{"formula": "CuMg3O4", "sg": "I4/mmm", "xc": "r2SCAN+U+rVV10", "magnetic moment [μB/atom]": 0.00}
{"formula": "CuInTeO6", "sg": "P4_2nm", "xc": "r²SCAN", "magnetic moment [μB/atom]": 0.00}